| crystal | space group | functional | remark | result |
|---|---|---|---|---|
| zirconium tin oxide (ZrSnO4) | P2/c | HSEsol | - | volume of the unit cell (12 atoms) 142.6 Å³; volume per atom 11.88 Å³ |
| Ca3IrCu2 | Pnma | r²SCAN | - | volume of the unit cell 573.1 Å³; number of atoms in the cell 24 |
| rock-salt NaF | Fm-3m | PET-OMat-S (machine-learned potential) | - | volume of the unit cell 103.5 Å³; number of atoms in the cell 8; volume per atom 12.93 Å³ |
| lead aluminum tin oxide (PbAl2SnO6) | P-3m1 | LDA | - | volume of the unit cell 116.4 Å³; number of formula units Z 1 |
| beta-UO3 | - | r²SCAN+rVV10 | it relaxed far from the starting structure | volume of the unit cell 570.4 Å³; number of formula units Z 10; volume per atom 14.26 Å³ |
| PdSe2O7 | I4/m | vdW-DF-cx | - | volume of the unit cell (Z = 8) 1344 Å³ |
| intermetallic LiYSnBi | P4/nmm | r²SCAN | - | volume of the unit cell (8 atoms) 201.9 Å³ |
| W2Mo2S3Se5 | Pm | PBE+D3(BJ) | - | volume of the unit cell 226.9 Å³; number of formula units Z 1; volume per atom 18.91 Å³ |
| SnSi3O8 | P2/m | GGA-PBE | - | volume of the unit cell 109.2 Å³; number of formula units Z 1 |
| ordered AlP0.5As0.5 | P-4m2 | PBEsol+D3(BJ) | - | volume of the unit cell 84.22 Å³; number of atoms in the cell 4 |
| ordered K0.5Li0.5BiO3 | R32 | PET-OMAD-S (machine-learned potential) | - | volume of the unit cell (hexagonal axes, 30 atoms) 407.2 Å³ |
| cadmium manganese titanium oxide (CdMnTi2O6) | R3 | MACE-MPA-0 (machine-learned potential) | - | volume of the unit cell (hexagonal axes) 352.9 Å³; number of atoms in the cell 30 |